Within HSE06+TS (on r²SCAN+rVV10's structures), Pb2Bi2Te2Se3 in P-3m1 (scheme: MBD-FI, parts: layers) is found to have a HSE06+TS exfoliation energy of 16.2 meV/Å^2.